1. Sr3SnSe4 in Pmm2: HSE06 with spin–orbit coupling undoped conductivity over relaxation time (600 K) 0.00038 ×10¹⁸ per Ω m s, undoped conductivity over relaxation time (900 K) 0.015 ×10¹⁸ per Ω m s